Task: estimate the r²SCAN result for CsRbSc6In6(NO2)2F40 (Pm).
Answer: unit cell volume 831.0 Å³ and number of formula units Z 1

Q: What does r²SCAN+D4 give for zinc-blende ZnS (F-43m)?
A: The unit cell volume (8 atoms) is 154.9 Å³ and the volume per atom is 19.36 Å³.

Q: What does PBEsol+D3(BJ) give for GaSbP2 (P-4m2)?
A: The unit cell volume (Z = 1) is 94.39 Å³.

Q: What does vdW-DF give for H2FeO2 (P-3m1)?
A: The unit cell volume is 44.63 Å³ and the number of formula units Z is 1.

Task: estimate the PET-OMat-S (machine-learned potential) result for HfNiCuIn (F-43m).
Answer: unit cell volume 252.9 Å³, number of atoms in the cell 16 and volume per atom 15.80 Å³

Task: estimate the r²SCAN result for LuNi2B2C (I4/mmm).
Answer: unit cell volume (12 atoms) 124.8 Å³ and volume per atom 10.40 Å³

Task: estimate the r²SCAN+rVV10 result for V2Mo2O11 (P1).
Answer: unit cell volume (30 atoms) 381.9 Å³

Q: What does r²SCAN+rVV10 give for 1T-TaSe2?
A: The unit cell volume (Z = 1) is 66.33 Å³ and the volume per atom is 22.11 Å³.

Q: What does r²SCAN give for ZrNi2P2 (I4/mmm)?
A: The unit cell volume is 129.0 Å³ and the number of formula units Z is 2.

Q: What does GGA-PBEsol give for millerite (NiS) (R3m)?
A: The unit cell volume (hexagonal axes) is 237.8 Å³, the number of atoms in the cell is 18 and the volume per atom is 13.21 Å³.

Task: estimate the r²SCAN+D3(BJ)-ATM+SOC result for ZrTe2 (R-3m).
Answer: unit cell volume (hexagonal axes, 9 atoms) 289.2 Å³

Q: What does r²SCAN+D3(BJ) give for C2H3AuClN (P2_1/m)?
A: The unit cell volume is 219.8 Å³ and the number of atoms in the cell is 16.

Task: estimate the GGA-PBEsol result for La2PSb (P4/mmm).
Answer: unit cell volume 121.1 Å³ and number of formula units Z 1

Task: estimate the EAM (force field) result for hcp Ni (P63/mmc).
Answer: unit cell volume (2 atoms) 21.46 Å³

Q: What does r²SCAN give for TaPt5 (P2/m)?
A: The unit cell volume (Z = 1) is 93.29 Å³.

Q: What does GGA-PBEsol give for YSc2InN (P4/mmm)?
A: The unit cell volume (Z = 1) is 93.74 Å³.